With r²SCAN+rVV10, we obtain for BKS₃Tl₂ [P2₁/m, #11] a Vzz at the B nucleus of 2.28 ×10²¹ V/m², an asymmetry parameter of the electric field gradient at B of 0.11, an abs(CQ) for B of 2.24 MHz and a position of the highest-frequency peak in the boron NQR spectrum of 1.12 MHz.